DFT results

1. Sr2SmCu2TaO8 [P4/mmm, tetragonal]: r2SCAN+U sizes of spin moments without 4f moments (with spin-orbit coupling, Cu) 0.66 μB